DFT (r2SCAN) gives the (120) surface of AgCu2AsS4 (Pmn21) a surface formation energy of 0.33 J/m^2. DFT (r2SCAN) gives the (0 1 2) facet of Dy4HgS2 (Cmcm, #63) a surface formation energy of 1.09 J/m^2. HSE12s gives the (1 1 0) facet of ZrIrGa2 (Cmcm, #63) (7.7 Å thick film) (remark: doubtful: it includes the strain energy of another functional's geometry) a surface formation energy of 2.18 J/m^2. DFT (r2SCAN) gives the (001) surface of Mn2Pd4As (P-4m2) a surface formation energy of 1.05 J/m^2. r²SCAN+D3(BJ) predicts that the (1 0 0) facet of Ba2SrB2O6 (C2/m, #12) (8.5 Å thick film) (remark: doubtful: it includes the strain energy of another functional's geometry) has a surface formation energy of 0.98 J/m^2. DFT (r2SCAN) gives the (10-11) facet of TbHTe (P-6m2, #187) (remark: may be polar) a surface formation energy of 0.79 J/m^2. DFT (r2SCAN) predicts that the (1 1 1) facet of CaAlRhO4 (Pnma, #62) has a surface formation energy of 1.57 J/m^2. hybrid DFT (HSE06) gives the (0 1 0) facet of Ta3O7F (Cmmm, #65) (10.7 Å thick film) a surface formation energy of 1.18 J/m^2. r²SCAN+rVV10 predicts that the (100) surface of AgInAl4Se8 (C2) (ending in Se over AlSe and AgInAl2Se4) has a surface formation energy of 0.58 J/m^2. DFT (r2SCAN) predicts that the (1 1 0) facet of LaPd (Cmcm, #63) (La termination above Pd) has a surface formation energy of 1.10 J/m^2. DFT (r2SCAN) gives the (01-12) facet of Li3TbP2 (P-3m1, #164) a surface formation energy of 0.85 J/m^2. DFT (r2SCAN) predicts that the (010) surface of Ag2Te2O7 (Imma) has a surface formation energy of 0.91 J/m^2.